Simulation summary

HSE06 run on trigonal BiBeO(PO₄) [P3₁] finished: calculated band gap = 5.05 eV
PET-OMat-S (machine-learned potential) run on orthorhombic LiY [Cmmm] finished: volume = 25.8 Å³/atom
HSE06 run on zinc-blende ZnTe, interstitial As diffusion, q = -1 (remark: this method missed its lab check) finished: migration barrier (in all three dimensions) = 0.41 eV
r²SCAN+rVV10 shifted to the HSE06 gap run on ZrS2Br2 [P-1] finished: calculated onset above band gap = 0.09 eV, onset of direct absorption at 10 per μm = 3.70 eV, direct absorption at 589 nm = 0.00 per μm, efficiency of an ideal solar cell 0.5 μm thick by direct absorption = 13.7 %
r2SCAN run on orthorhombic TiV₂P [Cmcm] finished: colour CIELAB (L*) = 78, colour CIELAB (a*) = 0.00, colour CIELAB (b*) = 2, colour CIELAB (C*) = 2
r²SCAN+U run on Mg11Mn7Fe2GaRhGe8O40 [R3m] finished: formation energy = -2.30 eV/atom
r²SCAN+rVV10 run on melt-quenched amorphous In₁₇Ag₅As₂₁Se₅₇ (at.%) (remark: a learned potential made the glass) finished: density = 5.14 g/cm³
HSE06 run on NaTmS2 [R-3m], electrons finished: Seebeck coefficient at 600 K (doping 1e+18 per cm³) = -621 μV/K, Seebeck coefficient at 600 K (doping 1e+19 per cm³) = -423 μV/K, Seebeck coefficient at 600 K (doping 1e+20 per cm³) = -231 μV/K, Seebeck coefficient at 600 K (doping 1e+21 per cm³) = -80 μV/K